Computed values

Formula; Symmetry; Method; Result
α-caesium chloride; -; revTPSS; "cell volume V 71.44 Å³; number of atoms in the cell 2"
GaInPSb; R3m; r²SCAN+D3(BJ)-ATM; "cell volume V (hexagonal axes) 648.4 Å³; number of formula units Z 6"
GaLa2Te; Cmcm; r2SCAN; cell volume V (16 atoms) 505.4 Å³
SnGe11; P3m1; RPBE; cell volume V (Z = 1) 317.6 Å³
GaWSe4; C2/m; PBEsol; "cell volume V 506.0 Å³; number of formula units Z 4; volume per atom 21.08 Å³"
CoAgP; F-43m; HSE12s; "cell volume V 198.8 Å³; number of atoms in the cell 12"
KLaZr2O6; P4/mmm; PET-OMAD-S (machine-learned potential); "cell volume V 140.7 Å³; number of formula units Z 1"
Ir2Co4MnB5; P-3m1; r2SCAN; "cell volume V 115.6 Å³; number of atoms in the cell 12"
IrSrO3; R-3; r2SCAN; cell volume V (hexagonal axes, 30 atoms) 417.0 Å³
Mo3WSe8; Pmm2; r²SCAN+rVV10; "cell volume V 248.7 Å³; number of formula units Z 1"
FeNdSi; P4/nmm; r2SCAN; cell volume V (6 atoms) 118.0 Å³
Gd2Cs3Cl6Br3; R-3c; PBE+U; cell volume V (hexagonal axes, Z = 6) 3117 Å³
Ti2ZrGeO8; I-4; MACE-MPA-0 (machine-learned potential); cell volume V (Z = 2) 249.2 Å³
MgCd2Se3; Cc; r2SCAN; "cell volume V 670.6 Å³; number of formula units Z 4; volume per atom 27.94 Å³"
Fe3Pd; P-6m2; PBE; cell volume V (4 atoms) 52.13 Å³
NbS2Br2; C2/m; r²SCAN+rVV10; "cell volume V (Z = 4) 486.4 Å³; volume per atom 24.32 Å³"